DFT results

crystal; symmetry; functional; result
Ta3InN6; C2/m; r²SCAN; "unit cell volume 1084 Å³; number of formula units Z 8"
α-quartz GeO2; P3121; rigid-ion Morse (force field); "unit cell volume 149.6 Å³; number of atoms in the cell 9"
Al4NiTi; F222; PBEsol; unit cell volume (24 atoms) 353.2 Å³
LaZrPd2Sb2; P-3m1; HSE06; "unit cell volume 134.5 Å³; number of formula units Z 1"
ZrHoN2; R-3m; r²SCAN; "unit cell volume (hexagonal axes) 155.6 Å³; number of atoms in the cell 12"
ScAu2Al; Fm-3m; LDA; unit cell volume (Z = 4) 269.2 Å³
PdZn2; P4/mmm; PBEsol; "unit cell volume 50.77 Å³; number of formula units Z 1; volume per atom 16.92 Å³"
Rh2LaSb; Pnma; r²SCAN; "unit cell volume 337.6 Å³; number of atoms in the cell 16; volume per atom 21.10 Å³"